Calculated properties

At the r²SCAN+rVV10 level, Tl4CsBr5 (space group #71) shows a band centre from the valence band top (filled shells, Br 4p) of -1.75 eV. According to r²SCAN, ordered Cu3Ta0.5Nb0.5Se4 (space group #216) has a band centre from the valence band top (filled shells, Se 4p) of -3.26 eV. At the r²SCAN+rVV10 level, Np3LiK2S8 (space group #1) shows a band centre from the valence band top (filled shells, S 3p) of -2.01 eV.